Task: estimate the r2SCAN+U result for ruthenium vanadium oxide (Ru2VO6) (P2_1/c).
Answer: cell volume 370.4 Å³ and number of atoms in the cell 36

Task: estimate the TPSS result for cubic RbGeBr3 (Pm-3m).
Answer: cell volume 172.4 Å³ and number of atoms in the cell 5

Task: estimate the DFT (PBEsol) result for titanium zinc gallium carbide (Ti4ZnGaC2) (P-6m2).
Answer: cell volume (8 atoms) 107.1 Å³ and volume per atom 13.39 Å³

Task: estimate the DFT (r2SCAN) result for SrBaNH (R3m).
Answer: cell volume (hexagonal axes) 261.1 Å³, number of formula units Z 3 and volume per atom 21.76 Å³

Q: What does DFT (r2SCAN) give for Ti2MnSi2 (Immm)?
A: The cell volume is 144.9 Å³ and the number of formula units Z is 2.

Task: estimate the DFT (r2SCAN) result for the Zr-Ti-V-Mn compound ZrTiVMn3 (P4mm).
Answer: cell volume 95.16 Å³ and number of formula units Z 1

Q: What does DFT (PBE) give for gadolinium lutetium oxide (GdLuO3) (P3m1)?
A: The cell volume is 67.94 Å³, the number of formula units Z is 1 and the volume per atom is 13.59 Å³.

Q: What does r2SCAN+rVV10 give for W2Nb2S4Te3Se (Pm)?
A: The cell volume (12 atoms) is 263.6 Å³.

Q: What does DFT (r2SCAN) give for LaNi2SbC (Cmcm)?
A: The cell volume is 339.4 Å³ and the number of atoms in the cell is 20.

Q: What does DFT (r2SCAN) give for the Ta-Nb-Pd compound Ta2NbPd (P4/mmm)?
A: The cell volume is 68.24 Å³ and the number of formula units Z is 1.

Q: What does DFT (r2SCAN) give for the Ru-Sn compound RuSn2 (P4_2/mnm)?
A: The cell volume (6 atoms) is 143.2 Å³ and the volume per atom is 23.86 Å³.

Task: estimate the r2SCAN+U result for O'3-NaNiO2 (C2/m).
Answer: cell volume (8 atoms) 78.64 Å³

Q: What does DFT (PBEsol) give for alpha-NaS (P-62m)?
A: The cell volume (12 atoms) is 263.0 Å³ and the volume per atom is 21.92 Å³.

Task: estimate the PET-OMAD-S (machine-learned potential) result for potassium tin antimonide (KSnSb) (P6_3mc).
Answer: cell volume 213.4 Å³, number of atoms in the cell 6 and volume per atom 35.57 Å³

Q: What does GFN1-xTB (tight binding) give for AlIn4NP4 (R3m)?
A: The cell volume (hexagonal axes) is 713.2 Å³ and the number of formula units Z is 3.

Task: estimate the SevenNet-l3i5 (machine-learned potential) result for NaRb2TeF (P4/mmm).
Answer: cell volume (Z = 1) 154.4 Å³ and volume per atom 30.89 Å³

Q: What does DFT (r2SCAN) give for the Nb-Fe-Ga compound NbFeGa (P-62m)?
A: The cell volume (Z = 3) is 130.4 Å³.

Task: estimate the PET-MAD-S 1.6+D3(BJ) (machine-learned potential) result for magnesium zinc cadmium oxide (Mg3Zn2CdO6) (Pm).
Answer: cell volume (Z = 1) 148.2 Å³

Q: What does DFT (LDA) give for niobium molybdenum telluride (NbMoTe4) (P-3m1)?
A: The cell volume (12 atoms) is 296.3 Å³.

Q: What does DFT (r2SCAN) give for gadolinium copper oxide (Gd2CuO4) (I4/mmm)?
A: The cell volume is 178.5 Å³ and the number of atoms in the cell is 14.

Task: estimate the SevenNet-0 (machine-learned potential) result for potassium yttrium lutetium telluride (K3YLu2Te6) (C2/m).
Answer: cell volume 850.2 Å³ and number of atoms in the cell 24

Task: estimate the DFT (PBEsol) result for TeO3 (R-3c).
Answer: cell volume (hexagonal axes) 280.3 Å³, number of formula units Z 6 and volume per atom 11.68 Å³

Q: What does PET-OMAD-S (machine-learned potential) give for potassium iridium selenide (KIrSe2) (R-3m)?
A: The cell volume (hexagonal axes, 12 atoms) is 266.3 Å³.

Task: estimate the DFT (r2SCAN) result for LiPr2TaO6 (P21/c).
Answer: cell volume (Z = 2) 254.8 Å³